Q: What does AM05 give for Ti4CdAg [P4/mmm]?
A: The volume is 17.1 Å³ per atom.

Q: What does DFT-r2SCAN give for 121Sb Mössbauer spectroscopy of UNiSb2 [P4/nmm, #129]?
A: The mean isomer shift δ with respect to InSb is 0.41 mm/s.